First-principles data

Q: What does r2SCAN+rVV10 with HSE06 band edges give for S substituting for O (S(O)) in C18H12Lu2O14 [P-1] (Wyckoff position 2i (0.25, 0.99, 0.61))?
A: The E(+1/0) - E_VBM is 0.81 eV and the E_CBM - E(+1/0) is 3.52 eV.

Q: What does r2SCAN give for a C–C defect pair (C(Al)–C(Al)) in alpha-aluminium oxide (remark: the host may rearrange around C_Al–C_Al(0); C_Al–C_Al(0) may not be converged)?
A: The E(+2/0) - E_VBM is 2.02 eV and the E(0/-2) - E_VBM is 4.53 eV.